| crystal | space group | functional | result |
|---|---|---|---|
| Zn<sub>3</sub>Al<sub>2</sub> | #166 | DFT-r2SCAN | first-neighbor distance r(Zn–Zn) 2.65 Å; first-neighbor distance r(Zn–Al) 2.71 Å |
| Li<sub>2</sub>AlVO<sub>4</sub> | #2 | r²SCAN+U | first-neighbor distance r(Al–O) 1.91 Å; first-neighbor distance r(V–O) 1.99 Å; first-neighbor distance r(Li–O) 2.04 Å |
| MgHfZr | #129 | DFT-r2SCAN | first-neighbor distance r(Mg–Mg) 3.13 Å; first-neighbor distance r(Hf–Hf) 3.14 Å; first-neighbor distance r(Hf–Zr) 3.16 Å |
| CuCoMnSe<sub>3</sub> | #11 | r²SCAN+rVV10 | first-neighbor distance r(Co–Se) 2.31 Å; first-neighbor distance r(Cu–Se) 2.40 Å; first-neighbor distance r(Mn–Se) 2.45 Å |
| BaTaF7 | P21/m | DFT-r2SCAN | first-neighbor distance r(Ta–F) 1.92 Å; first-neighbor distance r(Ba–F) 2.67 Å |
| LaNbVO<sub>6</sub> | #5 | r²SCAN+U | first-neighbor distance r(V–O) 1.87 Å; first-neighbor distance r(Nb–O) 1.96 Å; first-neighbor distance r(La–O) 2.42 Å |
| NiPd14Sb | Amm2 | DFT-r2SCAN | first-neighbor distance r(Ni–Pd) 2.65 Å; first-neighbor distance r(Pd–Sb) 2.69 Å; first-neighbor distance r(Pd–Pd) 2.73 Å |
| CoPd<sub>4</sub>Pt<sub>5</sub> | #123 | DFT-r2SCAN | first-neighbor distance r(Co–Pt) 2.62 Å; first-neighbor distance r(Pd–Pd) 2.74 Å; first-neighbor distance r(Pt–Pt) 2.74 Å |
| CoPd | R-3m | DFT-r2SCAN | first-neighbor distance r(Co–Pd) 2.63 Å |
| Sr<sub>5</sub>AgO<sub>6</sub> | #12 | DFT-r2SCAN | first-neighbor distance r(Ag–O) 2.41 Å; first-neighbor distance r(Sr–O) 2.45 Å |
| TlSnGe<sub>2</sub>Br<sub>8</sub> | #2 | r²SCAN+rVV10 | first-neighbor distance r(Ge–Br) 2.47 Å; first-neighbor distance r(Sn–Br) 2.77 Å; first-neighbor distance r(Tl–Br) 3.23 Å |
| Ti<sub>3</sub>PdZn<sub>2</sub> | #99 | DFT-r2SCAN | first-neighbor distance r(Pd–Zn) 2.67 Å; first-neighbor distance r(Ti–Pd) 2.67 Å; first-neighbor distance r(Ti–Zn) 2.71 Å |
| Fe2RhPt | Cmmm | DFT-r2SCAN | first-neighbor distance r(Fe–Pt) 2.63 Å; first-neighbor distance r(Fe–Rh) 2.63 Å |
| RbGa2Bi2 | I4/mmm | r²SCAN+rVV10 | first-neighbor distance r(Ga–Bi) 2.87 Å; first-neighbor distance r(Rb–Bi) 3.92 Å |
| Ni5GeAs2 | Immm | DFT-r2SCAN | first-neighbor distance r(Ni–As) 2.33 Å; first-neighbor distance r(Ni–Ge) 2.50 Å |
| Rh<sub>5</sub>Ga<sub>6</sub> | #71 | DFT-r2SCAN | first-neighbor distance r(Rh–Ga) 2.54 Å |
| La3Mg3Al8 | Immm | DFT-r2SCAN | first-neighbor distance r(Al–Al) 2.67 Å; first-neighbor distance r(Mg–Al) 2.78 Å; first-neighbor distance r(La–Al) 3.25 Å |
| FePdAu | #12 | DFT-r2SCAN | first-neighbor distance r(Fe–Fe) 2.39 Å; first-neighbor distance r(Fe–Pd) 2.59 Å; first-neighbor distance r(Fe–Au) 2.67 Å |
| ScHf<sub>2</sub>Zr<sub>3</sub> | #189 | DFT-r2SCAN | first-neighbor distance r(Hf–Zr) 3.15 Å; first-neighbor distance r(Sc–Zr) 3.18 Å |
| TiCo<sub>5</sub>Ga<sub>2</sub> | #139 | DFT-r2SCAN | first-neighbor distance r(Co–Co) 2.48 Å; first-neighbor distance r(Ti–Co) 2.48 Å; first-neighbor distance r(Co–Ga) 2.50 Å |
| K4NiO4 | P42/nmc | r²SCAN+U | first-neighbor distance r(Ni–O) 1.82 Å; first-neighbor distance r(K–O) 2.73 Å |
| MgCuAg<sub>14</sub> | #38 | DFT-r2SCAN | first-neighbor distance r(Cu–Ag) 2.83 Å; first-neighbor distance r(Ag–Ag) 2.85 Å; first-neighbor distance r(Mg–Ag) 2.85 Å |
| Yb<sub>2</sub>Ga | #62 | DFT-r2SCAN | first-neighbor distance r(Yb–Ga) 2.99 Å |
| CsGdCl4 | P-1 | r²SCAN+rVV10 | first-neighbor distance r(Gd–Cl) 2.66 Å; first-neighbor distance r(Cs–Cl) 3.36 Å |
| La2TeO5 | P21/c | DFT-r2SCAN | first-neighbor distance r(Te–O) 1.87 Å; first-neighbor distance r(La–O) 2.33 Å |
| Eu<sub>2</sub>Mn(BO<sub>3</sub>)<sub>2</sub> | #12 | r²SCAN+U | first-neighbor distance r(B–O) 1.37 Å; first-neighbor distance r(Mn–O) 2.16 Å; first-neighbor distance r(Eu–O) 2.58 Å |
| BaCaAu2 | Amm2 | DFT-r2SCAN | first-neighbor distance r(Au–Au) 2.97 Å; first-neighbor distance r(Ca–Au) 3.19 Å; first-neighbor distance r(Ba–Au) 3.24 Å |
| Sc<sub>5</sub>Co<sub>2</sub>Bi | #140 | DFT-r2SCAN | first-neighbor distance r(Sc–Co) 2.65 Å; first-neighbor distance r(Sc–Bi) 3.10 Å |
| Rh<sub>5</sub>Cu | #123 | DFT-r2SCAN | first-neighbor distance r(Rh–Cu) 2.62 Å; first-neighbor distance r(Rh–Rh) 2.66 Å |
| BaRhSn<sub>2</sub> | #63 | DFT-r2SCAN | first-neighbor distance r(Rh–Sn) 2.74 Å; first-neighbor distance r(Ba–Rh) 3.42 Å |
| Ta<sub>12</sub>Sn<sub>3</sub>Sb | #47 | DFT-r2SCAN | first-neighbor distance r(Ta–Ta) 2.64 Å; first-neighbor distance r(Ta–Sb) 2.94 Å; first-neighbor distance r(Ta–Sn) 2.95 Å |
| Ba4RhAsI2 | P2/m | r²SCAN+rVV10 | first-neighbor distance r(Ba–Rh) 3.06 Å; first-neighbor distance r(Ba–As) 3.20 Å; first-neighbor distance r(Ba–I) 3.63 Å |